Computed values

[r2SCANh] Ca3Bi2Te6 (R-3m): volume of the conventional unit cell (hexagonal axes, Z = 3) = 1134 Å³, volume per atom = 34.35 Å³
[PET-OMAD-S (machine-learned potential)] ZnWO4 (P2/c): volume of the conventional unit cell (Z = 2) = 131.3 Å³
[r²SCAN] AgCuBr2 (P3m1): volume of the conventional unit cell (Z = 1) = 103.8 Å³
[SevenNet-0 (machine-learned potential)] TiYO3 (P3m1) (remark: doubtful: it relaxed to a cell whose proportions differ from the given one's by over 8%): volume of the conventional unit cell = 64.91 Å³, number of formula units Z = 1, volume per atom = 12.98 Å³
[GGA-PBEsol] YInN2 (C2/m): volume of the conventional unit cell (24 atoms) = 324.0 Å³, volume per atom = 13.50 Å³
[r²SCAN] Ti2PdPt2 (P4/mbm): volume of the conventional unit cell (Z = 2) = 159.9 Å³
[PET-OMat-S (machine-learned potential)] YVAs4 (Pmn21): volume of the conventional unit cell = 227.1 Å³, number of formula units Z = 2
[GGA-PBEsol] Ti2TaWCo8Ni4 (Fmm2): volume of the conventional unit cell = 723.7 Å³, number of atoms in the cell = 64
[r²SCAN] Zn6P5 (R-3c): volume of the conventional unit cell (hexagonal axes, Z = 6) = 1131 Å³, volume per atom = 17.14 Å³
[r2SCAN+U] NaFeCr2O8 (C2/m): volume of the conventional unit cell (24 atoms) = 320.9 Å³
[GGA-PBE] KAgSe (I4/mmm): volume of the conventional unit cell (24 atoms) = 940.1 Å³, volume per atom = 39.17 Å³
[r²SCAN] Ti4Mo (I4/m): volume of the conventional unit cell = 168.5 Å³, number of formula units Z = 2